Simulation summary

r2SCAN meta-GGA run on zirconium disulfide (space group #12) finished: nearest-neighbour bond length d(Zr–S) = 2.54 angstrom
r2SCAN meta-GGA run on Au6Ca5Sr (space group #65) finished: nearest-neighbour bond length d(Ca–Au) = 3.07 angstrom, nearest-neighbour bond length d(Sr–Au) = 3.22 angstrom
r2SCAN meta-GGA run on Co5MoZr6 (space group #65) finished: nearest-neighbour bond length d(Zr–Co) = 2.77 angstrom, nearest-neighbour bond length d(Zr–Mo) = 2.81 angstrom
r2SCAN meta-GGA run on ordered Sr0.5Ca0.5Ag (space group #51) finished: nearest-neighbour spacing d(Ag–Ag) = 2.84 angstrom, nearest-neighbour bond length d(Ca–Ag) = 3.16 angstrom, nearest-neighbour bond length d(Sr–Ag) = 3.30 angstrom
r2SCAN meta-GGA run on Li2Cu2IrO6 (space group C2/m) finished: nearest-neighbour bond length d(Cu–O) = 1.93 angstrom, nearest-neighbour bond length d(Ir–O) = 1.93 angstrom, nearest-neighbour bond length d(Li–O) = 2.05 angstrom
r2SCAN meta-GGA run on B3Ru2 (space group #194) finished: nearest-neighbour spacing d(B–B) = 1.85 angstrom, nearest-neighbour bond length d(Ru–B) = 2.18 angstrom
r2SCAN meta-GGA run on Ga4IrRhSc2 (space group #38) finished: nearest-neighbour bond length d(Rh–Ga) = 2.53 angstrom, nearest-neighbour bond length d(Ir–Ga) = 2.54 angstrom, nearest-neighbour bond length d(Sc–Rh) = 2.72 angstrom, nearest-neighbour bond length d(Sc–Ir) = 2.75 angstrom
r2SCAN meta-GGA run on La8IrAg2 (space group C2/m) finished: nearest-neighbour bond length d(La–Ir) = 2.97 angstrom, nearest-neighbour bond length d(La–Ag) = 3.03 angstrom
r2SCAN meta-GGA run on GeSbSr4 (space group #15) finished: nearest-neighbour bond length d(Sr–Ge) = 3.23 angstrom, nearest-neighbour bond length d(Sr–Sb) = 3.41 angstrom
r2SCAN meta-GGA run on B4Rh5Sc2 (space group #69) finished: nearest-neighbour bond length d(Rh–B) = 2.07 angstrom, nearest-neighbour bond length d(Sc–B) = 2.88 angstrom
r2SCAN meta-GGA run on Cu3RuZr4 (space group #123) finished: nearest-neighbour bond length d(Zr–Cu) = 2.82 angstrom, nearest-neighbour bond length d(Zr–Ru) = 2.82 angstrom
r2SCAN+rVV10 run on InLa3Se2 (space group #71) finished: nearest-neighbour bond length d(La–Se) = 3.05 angstrom, nearest-neighbour bond length d(La–In) = 3.13 angstrom
r2SCAN meta-GGA run on Ag2Ca3Cu (space group #62) finished: nearest-neighbour bond length d(Cu–Ag) = 2.62 angstrom, nearest-neighbour bond length d(Ca–Cu) = 3.02 angstrom
r2SCAN meta-GGA run on NaLi2RhF6 (space group R3) finished: nearest-neighbour bond length d(Li–F) = 1.90 angstrom, nearest-neighbour bond length d(Rh–F) = 1.97 angstrom, nearest-neighbour bond length d(Na–F) = 2.19 angstrom
r2SCAN+rVV10 run on C4Cs4N4Re6S9 (space group #2) finished: nearest-neighbour bond length d(C–N) = 1.17 angstrom, nearest-neighbour bond length d(Re–C) = 2.08 angstrom, nearest-neighbour bond length d(Re–S) = 2.39 angstrom, nearest-neighbour bond length d(Cs–N) = 3.01 angstrom
r2SCAN meta-GGA run on Fe2Pd5Rh (space group #55) finished: nearest-neighbour bond length d(Fe–Rh) = 2.67 angstrom, nearest-neighbour bond length d(Fe–Pd) = 2.69 angstrom, nearest-neighbour spacing d(Pd–Pd) = 2.70 angstrom
r2SCAN+rVV10 run on Nb2Ra3S7 (space group #139) finished: nearest-neighbour bond length d(Nb–S) = 2.43 angstrom, nearest-neighbour bond length d(Ra–S) = 3.20 angstrom
r2SCAN+rVV10 run on AsBa3Br2 (space group #71) finished: nearest-neighbour bond length d(Ba–As) = 3.20 angstrom, nearest-neighbour bond length d(Ba–Br) = 3.31 angstrom
r2SCAN+rVV10 run on KMoRbSe4 (space group #11) finished: nearest-neighbour bond length d(Mo–Se) = 2.31 angstrom, nearest-neighbour bond length d(K–Se) = 3.30 angstrom, nearest-neighbour bond length d(Rb–Se) = 3.49 angstrom
r2SCAN meta-GGA run on ordered Cs0.5Rb0.5C (space group #62) finished: nearest-neighbour spacing d(C–C) = 1.26 angstrom, nearest-neighbour bond length d(Rb–C) = 3.11 angstrom, nearest-neighbour bond length d(Cs–C) = 3.36 angstrom
r2SCAN meta-GGA run on Ca3Ni7C2 (space group R-3m) finished: nearest-neighbour bond length d(Ni–C) = 1.93 angstrom, nearest-neighbour spacing d(Ni–Ni) = 2.51 angstrom, nearest-neighbour bond length d(Ca–Ni) = 2.85 angstrom
r2SCAN meta-GGA run on CaGeSe2 (space group #123) finished: nearest-neighbour bond length d(Ca–Se) = 2.90 angstrom, nearest-neighbour bond length d(Ge–Se) = 2.90 angstrom
r2SCAN meta-GGA run on BaRhSn2 (space group #63) finished: nearest-neighbour bond length d(Rh–Sn) = 2.74 angstrom, nearest-neighbour bond length d(Ba–Rh) = 3.42 angstrom
r2SCAN meta-GGA run on CuS3TeTl (space group #63) finished: nearest-neighbour bond length d(Cu–S) = 2.29 angstrom, nearest-neighbour bond length d(Te–S) = 2.67 angstrom, nearest-neighbour bond length d(Tl–S) = 3.20 angstrom